At the HSE06 hybrid DFT level, Ru_{Ga} in wurtzite gallium nitride (remark: further charges may be stable) shows a zero phonon line (hole capture at charge 0) of 2.48 eV, a relaxation energy (hole capture at charge 0) of 0.61 eV, a mean phonon energy (hole capture at charge 0) of 74 meV, a lower bound on the Huang Rhys factor (hole capture at charge 0) of 8.3, a classical barrier to nonradiative capture (hole capture at charge 0) of 1.42 eV and an emission peak if radiative (hole capture at charge 0) of 1.87 eV.
At the r²SCAN+rVV10 with HSE06 band edges level, C_{P} in orthorhombic Sr3AlP3 (Cmce) (8f site at (0, 0.21, 0.4)) shows a zero phonon line (electron capture at charge 0) of 1.06 eV, a relaxation energy (electron capture at charge 0) of 0.41 eV, a mean phonon energy (electron capture at charge 0) of 38 meV, a lower bound on the Huang Rhys factor (electron capture at charge 0) of 10.9, a classical barrier to nonradiative capture (electron capture at charge 0) of 0.26 eV and an emission peak if radiative (electron capture at charge 0) of 0.65 eV.
According to r²SCAN+rVV10 with HSE06 band edges, V_{Mg} in tetragonal ordered Mg0.5Zn0.5Se (I-42d) (remark: further charges may be stable) has a zero phonon line (electron capture at charge -1) of 1.49 eV, a relaxation energy (electron capture at charge -1) of 0.48 eV, a mean phonon energy (electron capture at charge -1) of 22 meV, a lower bound on the Huang Rhys factor (electron capture at charge -1) of 21.9, a classical barrier to nonradiative capture (electron capture at charge -1) of 0.54 eV and an emission peak if radiative (electron capture at charge -1) of 1.01 eV.
At the r²SCAN with HSE06 band edges level, N_{i} in A-lanthanum oxide (remark: further charges may be stable) shows a zero phonon line (electron capture at charge 0) of 2.83 eV, a relaxation energy (electron capture at charge 0) of 1.24 eV, a mean phonon energy (electron capture at charge 0) of 82 meV, a classical barrier to nonradiative capture (electron capture at charge 0) of 0.51 eV, an emission peak if radiative (electron capture at charge 0) of 1.59 eV and an emission width at 300 K (electron capture at charge 0) of 0.78 eV.
According to r²SCAN with HSE06 band edges, N_{O} in kyanite (Al2SiO5) (2i site at (0.26, 0.5, 0.72)) has a zero phonon line (electron capture at charge 0) of 4.40 eV, a relaxation energy (electron capture at charge 0) of 1.27 eV, a mean phonon energy (electron capture at charge 0) of 92 meV, a lower bound on the Huang Rhys factor (electron capture at charge 0) of 13.8 and an emission peak if radiative (electron capture at charge 0) of 3.13 eV.
At the r²SCAN with HSE06 band edges level, Sn on C's site in Si2(CN2)N2 (Aea2) (remark: further charges may be stable) shows a zero phonon line (electron capture at charge 0) of 3.02 eV, a relaxation energy (electron capture at charge 0) of 1.47 eV, a mean phonon energy (electron capture at charge 0) of 60 meV, a lower bound on the Huang Rhys factor (electron capture at charge 0) of 24.5, a classical barrier to nonradiative capture (electron capture at charge 0) of 0.41 eV and an emission peak if radiative (electron capture at charge 0) of 1.55 eV.
At the r²SCAN with HSE06 band edges level, Ca_{i} in orthorhombic calcium tetraborate (Pmn2_1) (remark: further charges may be stable) shows a zero phonon line (hole capture at charge +1) of 5.95 eV, a relaxation energy (hole capture at charge +1) of 1.10 eV, a mean phonon energy (hole capture at charge +1) of 88 meV, an emission peak if radiative (hole capture at charge +1) of 4.86 eV and an emission width at 300 K (hole capture at charge +1) of 0.75 eV.
According to r²SCAN with HSE06 band edges, Li_{Ca} in trigonal SrCa2O3 (P-3m1) (remark: further charges may be stable) has a zero phonon line (electron capture at charge 0) of 4.01 eV, a relaxation energy (electron capture at charge 0) of 0.99 eV, a mean phonon energy (electron capture at charge 0) of 50 meV, a lower bound on the Huang Rhys factor (electron capture at charge 0) of 20.0, a classical barrier to nonradiative capture (electron capture at charge 0) of 2.29 eV and an emission peak if radiative (electron capture at charge 0) of 3.02 eV.
At the r²SCAN with HSE06 band edges level, O_{P} in tetragonal BeCdSi2P4 (I-4) (remark: further charges may be stable) shows a zero phonon line (hole capture at charge -1) of 1.10 eV, a relaxation energy (hole capture at charge -1) of 0.55 eV, a mean phonon energy (hole capture at charge -1) of 27 meV, a lower bound on the Huang Rhys factor (hole capture at charge -1) of 20.1, a classical barrier to nonradiative capture (hole capture at charge -1) of 0.14 eV and an emission peak if radiative (hole capture at charge -1) of 0.56 eV.
At the r²SCAN+rVV10 with HSE06 band edges level, N_{S} in wurtzite cadmium sulfide shows a zero phonon line (electron capture at charge 0) of 1.59 eV, a relaxation energy (electron capture at charge 0) of 0.19 eV, an emission peak if radiative (electron capture at charge 0) of 1.40 eV and an emission width at 300 K (electron capture at charge 0) of 0.23 eV.
At the r²SCAN+rVV10 with HSE06 band edges level, V_{Pt} in rhombohedral platinum disulfide (R-3m) shows a zero phonon line (hole capture at charge -1) of 1.24 eV, a relaxation energy (hole capture at charge -1) of 0.19 eV, a mean phonon energy (hole capture at charge -1) of 27 meV, a lower bound on the Huang Rhys factor (hole capture at charge -1) of 7.1 and a classical barrier to nonradiative capture (hole capture at charge -1) of 1.40 eV.
According to r²SCAN with HSE06 band edges, Nb on Hf's site in Ba2HfTiO6 (P4mm) has a zero phonon line (hole capture at charge 0) of 3.51 eV, a relaxation energy (hole capture at charge 0) of 0.42 eV, a mean phonon energy (hole capture at charge 0) of 68 meV, a lower bound on the Huang Rhys factor (hole capture at charge 0) of 6.2 and an emission peak if radiative (hole capture at charge 0) of 3.09 eV.
At the r²SCAN+rVV10 with HSE06 band edges level, V_{Se} in trigonal InSiSe3 (P-31m) shows a zero phonon line (electron capture at charge +1) of 0.95 eV, a relaxation energy (electron capture at charge +1) of 0.54 eV, a mean phonon energy (electron capture at charge +1) of 25 meV, a lower bound on the Huang Rhys factor (electron capture at charge +1) of 21.6, a classical barrier to nonradiative capture (electron capture at charge +1) of 0.08 eV and an emission peak if radiative (electron capture at charge +1) of 0.41 eV.
According to r²SCAN+rVV10 with HSE06 band edges, Si_{Cu} in stannite Cu2CdSiTe4 has a zero phonon line (hole capture at charge 0) of 1.04 eV, a relaxation energy (hole capture at charge 0) of 0.15 eV, a mean phonon energy (hole capture at charge 0) of 19 meV, a lower bound on the Huang Rhys factor (hole capture at charge 0) of 7.7, a classical barrier to nonradiative capture (hole capture at charge 0) of 1.37 eV and an emission peak if radiative (hole capture at charge 0) of 0.90 eV.
At the r²SCAN with HSE06 band edges level, a substitutional vanadium impurity at the niobium site in monoclinic indium niobate (P2/c) shows a zero phonon line (hole capture at charge -1) of 3.35 eV, a relaxation energy (hole capture at charge -1) of 0.81 eV, a mean phonon energy (hole capture at charge -1) of 77 meV, a lower bound on the Huang Rhys factor (hole capture at charge -1) of 10.5, a classical barrier to nonradiative capture (hole capture at charge -1) of 2.00 eV and an emission peak if radiative (hole capture at charge -1) of 2.54 eV.
According to r²SCAN with HSE06 band edges, V_{O} in α-silver gallium oxide (remark: further charges may be stable) has a zero phonon line (electron capture at charge +2) of 1.11 eV, a relaxation energy (electron capture at charge +2) of 0.34 eV, a mean phonon energy (electron capture at charge +2) of 42 meV, a lower bound on the Huang Rhys factor (electron capture at charge +2) of 8.2, a classical barrier to nonradiative capture (electron capture at charge +2) of 0.44 eV and an emission peak if radiative (electron capture at charge +2) of 0.77 eV.
According to r²SCAN+rVV10 with HSE06 band edges, Ge_{i} in monoclinic PdGeO4 (C2/m) (remark: further charges may be stable) has a zero phonon line (hole capture at charge +3) of 1.27 eV, a relaxation energy (hole capture at charge +3) of 0.49 eV, a mean phonon energy (hole capture at charge +3) of 62 meV, a lower bound on the Huang Rhys factor (hole capture at charge +3) of 7.8, a classical barrier to nonradiative capture (hole capture at charge +3) of 0.31 eV and an emission peak if radiative (hole capture at charge +3) of 0.78 eV.
At the HSE06 hybrid DFT level, Nb_{i} in cubic lithium orthoniobate (I-43m) shows a zero phonon line (hole capture at charge +4) of 2.86 eV, a relaxation energy (hole capture at charge +4) of 1.32 eV, a mean phonon energy (hole capture at charge +4) of 71 meV, a lower bound on the Huang Rhys factor (hole capture at charge +4) of 18.8, a classical barrier to nonradiative capture (hole capture at charge +4) of 0.44 eV and an emission peak if radiative (hole capture at charge +4) of 1.53 eV.
According to r²SCAN with HSE06 band edges, Cr on Al's site in chalcopyrite AgAlS2 (I-42d) has a zero phonon line (hole capture at charge -1) of 2.08 eV, a relaxation energy (hole capture at charge -1) of 0.33 eV, a mean phonon energy (hole capture at charge -1) of 38 meV, a lower bound on the Huang Rhys factor (hole capture at charge -1) of 8.6, a classical barrier to nonradiative capture (hole capture at charge -1) of 2.32 eV and an emission peak if radiative (hole capture at charge -1) of 1.75 eV.
At the r²SCAN with HSE06 band edges level, Fe_{Hf} in ordered Hf0.5Zr0.5O2 (Cmmm) shows a zero phonon line (hole capture at charge -2) of 3.35 eV, a relaxation energy (hole capture at charge -2) of 0.87 eV, a mean phonon energy (hole capture at charge -2) of 69 meV, a lower bound on the Huang Rhys factor (hole capture at charge -2) of 12.5 and an emission peak if radiative (hole capture at charge -2) of 2.49 eV.
At the r²SCAN with HSE06 band edges level, S_{F} in α-PbO2-type magnesium fluoride (remark: further charges may be stable) shows a zero phonon line (hole capture at charge -1) of 5.74 eV, a relaxation energy (hole capture at charge -1) of 1.96 eV, a mean phonon energy (hole capture at charge -1) of 49 meV, a lower bound on the Huang Rhys factor (hole capture at charge -1) of 40.2, a classical barrier to nonradiative capture (hole capture at charge -1) of 1.83 eV and an emission peak if radiative (hole capture at charge -1) of 3.79 eV.
At the r²SCAN with HSE06 band edges level, V_{Ge} in orthorhombic SrCu2GeSe4 (Ama2) (remark: further charges may be stable) shows a zero phonon line (electron capture at charge +2) of 1.03 eV, a relaxation energy (electron capture at charge +2) of 0.24 eV, an emission peak if radiative (electron capture at charge +2) of 0.79 eV and an emission width at 300 K (electron capture at charge +2) of 0.27 eV.
At the r²SCAN with HSE06 band edges level, V_{As} in monoclinic ZnSiAsP (Cc) shows a zero phonon line (electron capture at charge +1) of 1.11 eV, a relaxation energy (electron capture at charge +1) of 0.22 eV, a mean phonon energy (electron capture at charge +1) of 31 meV, a lower bound on the Huang Rhys factor (electron capture at charge +1) of 6.9, a classical barrier to nonradiative capture (electron capture at charge +1) of 0.94 eV and an emission peak if radiative (electron capture at charge +1) of 0.90 eV.
At the r²SCAN with HSE06 band edges level, Mn_{Nd} in tetragonal NdBi2O4Br (P4/mmm) (remark: further charges may be stable) shows a zero phonon line (electron capture at charge +3) of 1.47 eV, a relaxation energy (electron capture at charge +3) of 0.84 eV, a mean phonon energy (electron capture at charge +3) of 58 meV, a lower bound on the Huang Rhys factor (electron capture at charge +3) of 14.5, a classical barrier to nonradiative capture (electron capture at charge +3) of 0.12 eV and an emission peak if radiative (electron capture at charge +3) of 0.63 eV.
At the r²SCAN with HSE06 band edges level, F_{Se} in cubic ZnBe3Se4 (P-43m) shows a zero phonon line (hole capture at charge -1) of 1.92 eV, a relaxation energy (hole capture at charge -1) of 0.83 eV, a mean phonon energy (hole capture at charge -1) of 37 meV, a classical barrier to nonradiative capture (hole capture at charge -1) of 0.36 eV, an emission peak if radiative (hole capture at charge -1) of 1.09 eV and an emission width at 300 K (hole capture at charge -1) of 0.53 eV.
At the r²SCAN+rVV10 with HSE06 band edges level, interstitial Sb in In3AlSb4 (P-43m) shows a zero phonon line (hole capture at charge 0) of 0.49 eV and a relaxation energy (hole capture at charge 0) of 0.34 eV.
According to DD-RSH-CAM, Mo_{Si} in hafnon (hafnium silicate) has a zero phonon line (electron capture at charge +1) of 4.57 eV, a relaxation energy (electron capture at charge +1) of 1.29 eV, a mean phonon energy (electron capture at charge +1) of 99 meV, a lower bound on the Huang Rhys factor (electron capture at charge +1) of 13.0, a classical barrier to nonradiative capture (electron capture at charge +1) of 2.09 eV and an emission peak if radiative (electron capture at charge +1) of 3.28 eV.
According to r²SCAN with HSE06 band edges, Ni_{Na} in antifluorite sodium sulfide (Fm-3m) has a zero phonon line (hole capture at charge 0) of 1.84 eV, a relaxation energy (hole capture at charge 0) of 0.81 eV, a mean phonon energy (hole capture at charge 0) of 23 meV, a lower bound on the Huang Rhys factor (hole capture at charge 0) of 35.0, a classical barrier to nonradiative capture (hole capture at charge 0) of 0.33 eV and an emission peak if radiative (hole capture at charge 0) of 1.03 eV.
According to r²SCAN with HSE06 band edges, H_{i} in rhombohedral lithium hexafluoroarsenate (R-3) has a zero phonon line (hole capture at charge 0) of 5.59 eV, a relaxation energy (hole capture at charge 0) of 2.34 eV, a mean phonon energy (hole capture at charge 0) of 62 meV, a lower bound on the Huang Rhys factor (hole capture at charge 0) of 37.7, a classical barrier to nonradiative capture (hole capture at charge 0) of 1.12 eV and an emission peak if radiative (hole capture at charge 0) of 3.25 eV.
At the r²SCAN with HSE06 band edges level, Br on Se's site in BaCuSeF (P4/nmm) shows a zero phonon line (hole capture at charge -1) of 1.57 eV, a relaxation energy (hole capture at charge -1) of 0.56 eV, a mean phonon energy (hole capture at charge -1) of 17 meV, a lower bound on the Huang Rhys factor (hole capture at charge -1) of 33.0, a classical barrier to nonradiative capture (hole capture at charge -1) of 0.46 eV and an emission peak if radiative (hole capture at charge -1) of 1.02 eV.
At the r²SCAN+rVV10 with HSE06 band edges level, F on Te's site in CdZnTe2 (P3m1) (site 1a at 0 0 0.38) shows a zero phonon line (electron capture at charge 0) of 1.07 eV, a mean phonon energy (electron capture at charge 0) of 9 meV and a classical barrier to nonradiative capture (electron capture at charge 0) of 0.00 eV.
At the r²SCAN with HSE06 band edges level, Cl on S's site in SrAl2S4 (Fddd) (site 32h at 0.0 0.25 0.67) shows a zero phonon line (hole capture at charge -1) of 3.60 eV, a relaxation energy (hole capture at charge -1) of 2.11 eV, an emission peak if radiative (hole capture at charge -1) of 1.49 eV and an emission width at 300 K (hole capture at charge -1) of 0.81 eV.